1. Al$_4$CuRh$_3$ in Pmmm, orthorhombic, Li$_{\mathrm{Cu}}$ center, substituted fraction x = 1/4: PET-OMat-S (machine-learned potential) substitution energy E$_{sub}$ -0.2 eV
2. Al$_8$CuPt$_2$Rh in P422, tetragonal, Ni$_{\mathrm{Pt}}$ center (next to 8 Al and 2 Cu), substituted fraction x = 1/4: r2SCAN substitution energy E$_{sub}$ 1.1 eV
3. SnHgCu$_2$S$_2$Se$_2$ in C2, monoclinic, Cl$_{\mathrm{S}}$ center, substituted fraction x = 1/8: PBEsol+D3 (remark: doubtful: it includes the strain energy of another functional's geometry) substitution energy E$_{sub}$ 0.3 eV
4. ordered PbS$_{0.5}$Te$_{0.5}$ in Pmc2$_1$, orthorhombic, Bi$_{\mathrm{Pb}}$ center (6-fold site), substituted fraction x = 1/16: MS0 (remark: doubtful: it includes the strain energy of another functional's geometry) substitution energy E$_{sub}$ 1.0 eV